DFT results

According to r²SCAN, BaTeF6 (C2/m) has a Debye temperature (elastic) of 198.7 K.
According to r²SCAN, SrIn2RuO6 (strontium indium ruthenium oxide) (P63) has an enthalpy of formation of -1.87 eV atom⁻¹.
According to r²SCAN, Sc4RuRh3 intermetallic (I4/mmm) has an imaginary part of the interband dielectric function at 0.5 eV of 71, an imaginary part of the interband dielectric function at 0.75 eV of 58, an imaginary part of the interband dielectric function at 1 eV of 44, an imaginary part of the interband dielectric function at 1.25 eV of 27, an imaginary part of the interband dielectric function at 1.5 eV of 19 and an imaginary part of the interband dielectric function at 2 eV of 10.
At the r2SCAN+rVV10 level, BiIn2SbTe4 (P2/m) shows an average net Bader charge per Bi atom of 0.70 e, an average net Bader charge per In atom of 0.55 e, an average net Bader charge per Sb atom of 0.54 e and an average net Bader charge per Te atom of -0.59 e.
At the r²SCAN level, SrMgOsO6 (strontium magnesium osmium oxide) (P312) shows a m_h* (ab plane) of 9.9 m_e and an effective hole mass along the crystallographic c axis of 4.8 m_e.
At the r²SCAN level, CuGaBr4 (copper gallium bromide) (I-4) (remark: doubtful: two programs disagree under PBEsol) shows an average volume per atom of 29.8 A^3/atom.
At the r²SCAN level, Ti4VN4 (titanium vanadium nitride) (I4/m) shows a ρλ along the worst axis of 16.0 ×10⁻¹⁶ Ω m² and a spin polarisation of the current of -18 %.
According to r²SCAN, BaNiH6 (barium nickel hydride) (R-3m) has an EFG V_zz (Ba) of 4.23 ×10²¹ V/m², an EFG asymmetry parameter η at the Ba site of 0.00, an absolute value of the nuclear quadrupole coupling constant of barium of 24.1 MHz, a maximum barium nuclear quadrupole resonance (NQR) frequency of 12.1 MHz, an EFG V_zz (Ni) of -1.74 ×10²¹ V/m² and an EFG asymmetry parameter η at the Ni site of 0.00.
At the r²SCAN level, HfZr2N4 (Cmcm) shows an average volume per atom of 12.2 A^3/atom.
According to r²SCAN, a (211)-oriented surface of Ta2Ge (tantalum germanide) (I4/mcm) has a surface energy per unit area of 2.17 J/m2.
According to r²SCAN, Ca3Pd3Al8 intermetallic (C2/m) has a shear elastic modulus of 47.2 GPa, an elastic modulus of 119 GPa, a transverse contraction ratio of 0.26, a density of 4.14 g cm⁻³, a K of 83.9 GPa and a universal elastic anisotropy index of 0.49.
According to r2SCAN+rVV10, CsAgBi2O4 (C2/m) has a mean Bader basin volume V_Bader of Cs of 32.7 Å³, a mean Bader basin volume V_Bader of Ag of 28.3 Å³, a mean Bader basin volume V_Bader of Bi of 24.1 Å³ and a mean Bader basin volume V_Bader of O of 15.1 Å³.